First-principles data

| Crystal | Symmetry | Theory | Magnetic moment [μB per formula unit] |
|---|---|---|---|
| Fe5Ir | P4/mmm | OFR2 | 13.10 |